DFT results

Bi4Ir6O19 in I23
functional: r2SCAN meta-GGA
formation energy relative to the convex hull: 99 meV/atom
cohesive energy per atom: 4.61 eV atom⁻¹
total DOS at the Fermi energy: 0.21 per eV per atom
band-structure Sommerfeld coefficient γ_band: 14.2 mJ/(mol K²)
calculated density: 10.47 g/cc
E_form (SOC): -0.914 eV atom⁻¹